With PET-OMat-S+D3(BJ) (machine-learned potential), we obtain for a sheet of ErSCl (Pmmn) (2-layer-thick film) a cleavage energy of 0.28 J/m2.
Calculations on a sheet of SnS2 (tin disulfide) (R-3m) (2-layer-thick film) with r²SCAN+rVV10 yield a cleavage energy of 0.27 J/m2.
Calculations on a sheet of ZrTeS4 (P2/m) (4-layer-thick film) with r²SCAN+rVV10 yield a cleavage energy of 0.30 J/m2.
Calculations on a sheet of In2Ga4Te3Se3 (Cm) (2-layer-thick film) with r²SCAN+D3(BJ) yield a cleavage energy of 0.27 J/m2.
With rev-vdW-DF2, we obtain for a sheet of MoReS4 (C2/m) (2-layer-thick film) a cleavage energy of 0.37 J/m2.
Calculations on a sheet of ScSb3Se4Te2 (Pm) (1 layer) with r²SCAN+D3(BJ) yield a cleavage energy of 0.37 J/m2.
Calculations on a sheet of In2Sb4Te9 (Cm) (2-layer-thick film) with HSE06+D3 yield a cleavage energy of 0.25 J/m2.
Calculations on a sheet of CuC4N2H4Cl2 (C2/m) (1 layer) with r²SCAN+D3(BJ)-ATM yield a cleavage energy of 0.29 J/m2.
Calculations on a sheet of TiS2 (R3m) (1 layer) with rev-vdW-DF2 yield a cleavage energy of 0.36 J/m2.
With HSE06+D3, we obtain for a sheet of Sb2AsS2 (C2/m) (1 layer) a cleavage energy of 0.40 J/m2.
Calculations on a sheet of 14H-lead iodide (P3m1) (2-layer-thick film) with r²SCAN+rVV10+SOC yield a cleavage energy of 0.19 J/m2.
Calculations on a sheet of Ge2SeTe (Pmc2_1) (1-layer) with r²SCAN+rVV10 yield a cleavage energy of 0.43 J/m2.